Calculated properties

calcium oxide (CaO2) (space group Immm) by HSE → calculated band gap 4.13 eV
Ge2Si (space group I41/amd), +3% biaxial strain in the (001) plane, other dimensions held by GGA-PBEsol → calculated band gap 0.27 eV